SnTiF$_6$ in Fm$\bar{3}$m, No. 225 by DFT (LDA) → orientationally averaged effective hole mass (harmonic average) 0.627 m_0, G$_{Hill}$ 15.64 GPa, Young's modulus (Voigt–Reuss–Hill average) 43.53 GPa, elastic tensor component C$_{11}$ 161.1 GPa, elastic tensor component C$_{12}$ 19.72 GPa
LaTeF in P4/nmm, No. 129 by PBEsol+D3 → calculated minimum direct band gap 0.777 eV
VTi$_2$SiC$_4$ in P3m1, No. 156, under uniaxial strain of -1.5% in the [11$\bar{2}$0] direction by DFT-r2SCAN (remark: without LO-TO splitting) → maximum zone-center phonon frequency (no LO-TO splitting) 793 cm⁻¹
Rb$_3$B$_6$O$_{10}$Br in R3m, No. 160 by DFT-r2SCAN → E$_f$ -2.52 eV atom⁻¹
FeWBr$_3$Cl$_3$ in Pmma, No. 51 by r2SCAN+U+rVV10 → bulk modulus 15 GPa
amorphous GeSbTe (atomic ratio Ge:Sb:Te = 40:14:46) by r2SCAN+rVV10 (remark: a learned potential made the glass) → harmonic vibrational heat capacity per unit mass at 100 K 0.187 J/g·K, harmonic vibrational heat capacity per unit mass at 150 K 0.212 J/g·K, harmonic vibrational heat capacity per unit mass at 200 K 0.222 J/g·K, harmonic vibrational heat capacity per unit mass at 250 K 0.228 J/g·K, harmonic vibrational heat capacity per unit mass at 300 K 0.231 J/g·K, harmonic vibrational heat capacity per unit mass at 400 K 0.234 J/g·K
face-centered cubic Ag (110)/cubic Rb$_2$SnCl$_6$ (110) by r2SCAN+rVV10 → minimum interfacial distance 2.56 angstrom, potential step due to the interface dipole -0.337 eV
cubic Mn$_2$FeGa, -1% (001) biaxial strain by HSE12 → average DOS within approximately ±0.2 eV of the Fermi level 0.287 states/eV per atom, spin polarization near the Fermi level -34.11 %, maximum atom-resolved spin moment 4.427 Bohr magnetons
Mn$_2$Fe$_2$HfZrSi$_4$ in C222, No. 21, +3.6% shear, axes [010] and [001] by DFT-r2SCAN → lowest optical-branch frequency at the BZ center (negative for an imaginary mode) 108.4 cm⁻¹
YCu$_3$Sb$_3$ in P4/nmm, No. 129 by r2SCAN+rVV10 → E$_f$ -0.38 eV atom⁻¹
AgZn$_2$GaSe$_4$ in Pm, No. 6, selenium vacancy, 1a site (0.14, 0, 0.34), most favorable growth conditions for the defect by r2SCAN with HSE06 band edges (remark: further charges may be stable) → formation energy for E$_F$ in the middle of the band gap 1.89 eV
Ti$_2$AlC in R$\bar{3}$m, No. 166 by DFT-r2SCAN → root-mean-square displacement of Ti along one axis at 0 K 0.038 angstrom, root-mean-square displacement of Al along one axis at 0 K 0.057 angstrom, root-mean-square displacement of C along one axis at 0 K 0.051 angstrom